- InGa2AlAs4 (Amm2): hybrid DFT (HSE06) volume of the unit cell 388.4 Å³, number of formula units Z 2, volume per atom 24.27 Å³